TaW in Cm by r2SCAN meta-GGA -> permittivity at 633 nm (ε2) 22
orthorhombic intermetallic Ag6Au5Bi in Cmmm by r2SCAN meta-GGA -> permittivity at 633 nm (ε1) -20, permittivity at 633 nm (ε2) 11
orthorhombic cobalt boride (CoB) in Cmcm by r2SCAN meta-GGA -> permittivity at 633 nm (ε1) 9.3, permittivity at 633 nm (ε2) 25
HfAlSi in Cmcm by r2SCAN meta-GGA -> permittivity at 633 nm (ε1) 7.0, permittivity at 633 nm (ε2) 24
HfTiSi2 in P21/m by r2SCAN meta-GGA -> permittivity at 633 nm (ε1) 1.5, permittivity at 633 nm (ε2) 18
trigonal intermetallic NiPt3Ag2 in P-3m1 by r2SCAN meta-GGA -> permittivity at 633 nm (ε1) -11, permittivity at 633 nm (ε2) 15
tetragonal intermetallic MnCu4Au5 in P4/mmm by r2SCAN meta-GGA -> permittivity at 633 nm (ε1) -11, permittivity at 633 nm (ε2) 8.0
tetragonal strontium calcium palladium nitride (SrCa2PdN) in P4/mmm by r2SCAN meta-GGA -> permittivity at 633 nm (ε1) 8.1, permittivity at 633 nm (ε2) 9.8
tetragonal intermetallic TiCu5Sn2 in P4/mmm by r2SCAN meta-GGA -> permittivity at 633 nm (ε1) -0.33, permittivity at 633 nm (ε2) 26
tetragonal intermetallic Sc5CuAl4 in P4/mmm by r2SCAN meta-GGA -> permittivity at 633 nm (ε1) -0.70, permittivity at 633 nm (ε2) 21